Computed values

Calculations on Na3AlH2P2O9 (C2/m) with r2SCAN yield an enthalpy of formation of -2.36 eV atom⁻¹.
With r2SCAN+rVV10, we obtain for AgIn2Bi (R3m) an enthalpy of formation of 0.06 eV atom⁻¹.
Calculations on the lead tin sulfide Pb4Sn3S7 (Imm2) with HSE06 yield an enthalpy of formation of -0.47 eV atom⁻¹.
Calculations on the W-Rh compound WRh5 (P-62m) with MACE-MPA-0 (machine-learned potential) yield an enthalpy of formation of -0.16 eV atom⁻¹.
With r2SCAN, we obtain for the lithium cadmium zinc arsenide Li2CdZnAs2 (R3m) an enthalpy of formation of -0.61 eV atom⁻¹.
Calculations on the rubidium magnesium mercury fluoride Rb3MgHg2F9 (P-3m1) with r2SCAN yield an enthalpy of formation of -2.63 eV atom⁻¹.
Calculations on the magnesium bismuth telluride MgBi2Te4 (R-3m) with LDA yield an enthalpy of formation of -0.37 eV atom⁻¹.
With r2SCAN, we obtain for the scandium tin phosphide Sc2SnP (P6_3/mmc) an enthalpy of formation of -1.18 eV atom⁻¹.